First-principles data

Calculations on YRhZn4 (F-43m, cubic) with DFT (r2SCAN) yield a unit cell volume of 371.0 Å³ and a number of formula units Z of 4.